compound & symmetry & theory & result \\
\hline
AgTeY$_{2}$ & Cmcm, no. 63 & r2SCAN+rVV10 & single-crystal elastic constant C44 34.3 GPa; single-crystal elastic constant C55 65.0 GPa; single-crystal elastic constant C66 22.0 GPa \\
CuMn$_{2}$S$_{4}$ & Fd$\bar{3}$m, no. 227 & r²SCAN & volume 17.3 Å^3/atom \\
Cl$_{3}$RbTl & R$\bar{3}$, no. 148 & r2SCAN+rVV10 & electron band mass 0.58 m_e \\
C14H24CuN2O10S4 & P-1 & r2SCAN+rVV10 & ratio of bulk modulus to shear modulus 3.00; compressional wave velocity 3.70 km/s; transverse sound velocity 1.78 km/s; average speed of sound 2.00 km/s; Θ$_{D}$ 280 K; theoretical minimum κ$_{L}$ 0.89 W/(m K) \\